| Crystal | Symmetry | Case | Method | Remark | Result |
|---|---|---|---|---|---|
| BaCaBiTaO$_6$ | Cm | - | PBEsol | without LO-TO splitting | highest optical phonon frequency at Γ 745 cm-1 |
| MgPd$_2$As | Fm-3m | lattice parameters set to MgPd$_2$Sb values | HSE06 | - | calculated VBM–CBM gap 0.0 eV |
| Ca2ZnO3 | Cmc21 | - | r²SCAN | - | highest polar longitudinal optical phonon frequency 610 cm-1 |
| MoSi | P2$_1$3 | - | r²SCAN | - | avg. Bader charge (Mo) 0.29 e; avg. Bader charge (Si) -0.29 e |
| CsHf$_2$Br$_9$ | P2/c | - | r²SCAN+rVV10 | - | electron band mass 3.40 mₑ |
| Co$_2$Fe$_3$ | C2/m | (001) plane strained biaxially by +2.4%, remaining dimensions unchanged | HSE06 | - | magnetization M 2.5 μ_B/atom |
| CsCuIrBr6 | C2 | - | HSE06 | - | calculated VBM–CBM gap 1.4 eV |
| Ag2BeBr4 | I-42m | - | PET-OMAD-S (machine-learned potential) | - | min. optical phonon freq. at Γ (imag. as negative) 25.68 cm-1 |
| BaCo$_2$Sn$_2$O$_7$ | C2/m | - | r²SCAN+U | - | electron band mass 0.30 mₑ |
| BaGe$_7$P$_{12}$ | R-3 | (11-20) facet, terminated by Ge over P, from the bulk band edges | r²SCAN | - | surface EA 3.7 eV |
| melt-quenched amorphous Se$_{54}$Ge$_{23}$Sb$_{23}$ | - | - | r²SCAN+rVV10 | a learned potential made the glass | specific mass 4.94 g/cm^3 |
| Y$_2$NiTiO$_6$ | P2$_1$/c | for T = 600 K | r²SCAN+U | - | phonon frequency below which 50% of the heat is carried for a grain size of 100 nm 77 cm-1; phonon frequency below which 90% of the heat is carried for a grain size of 100 nm 271 cm-1 |
| orthorhombic perovskite CaZrS$_3$ | - | - | r²SCAN | - | highest polar longitudinal optical phonon frequency 397 cm-1 |
| LuAlO$_3$ | Cmcm | - | r²SCAN | - | electron band mass 0.40 mₑ |
| SrSnSiO$_5$ | C2/c | - | HSE06 | - | ion-clamped dielectric constant 3.12; refraction index 1.77; refractive index anisotropy (Δn) 0.045; below-gap reflectance 0.077; high-frequency polarizability α$_∞$ 10.2 Å³ per formula unit |
| Sr$_2$ZnPtO$_6$ | R-3 | - | r²SCAN | - | absolute local spin moment on Pt including SOC 0.45 μ_B; absolute local spin moment on O including SOC 0.14 μ_B; total m$_s$ (with SOC) 1.53 μB per formula unit |